Crystal	Symmetry	System	Theory	Remark	Strain normal to the (001) plane [%]
Co<sub>4</sub>Al<sub>3</sub>Ge	#123	(001)-plane biaxial strain: -1%	PBEsol	-	1.125
TaPd	P4/nmm	+3% biaxial strain in the (001) plane	r2SCAN	-	-3.056
Sr2ZrPt3Sb4	P-4m2	-2.4% biaxial strain in the (001) plane	r2SCAN	-	2.860
Li<sub>2</sub>GeMoN<sub>4</sub>	#82	(001)-plane biaxial strain: -1%	HSE06	-	0.933
scheelite-type BaWO4	I41/a	-0.75% biaxial strain in the (001) plane	r2SCAN	-	0.795
ordered HfIrCoIn<sub>0.5</sub>Ga<sub>0.5</sub>	#115	(001)-plane biaxial strain: +2%	r2SCAN	-	-1.347
FrRb2TaO4	I-42m	-1% biaxial strain in the (001) plane	r2SCAN	-	1.625
Cr<sub>8</sub>Co	#139	(001)-plane biaxial strain: +4.5%	r2SCAN	doubtful	-1.758